With r2SCAN+rVV10 with HSE06 band edges, we obtain for Te on Al's site in BaAl2Te4 (space group P4/nbm) (site 2d at 0.75 0.25 0.5) a (2+/1+) defect level above the top of the valence band of 0.06 eV, a (2+/1+) defect level below the bottom of the conduction band of 2.19 eV, a (1+/0) defect level above the top of the valence band of 1.13 eV, a donor ionization energy (1+/0) of 1.12 eV, an acceptor ionization energy (0/1−) of 1.57 eV and a (0/1−) defect level below the bottom of the conduction band of 0.68 eV.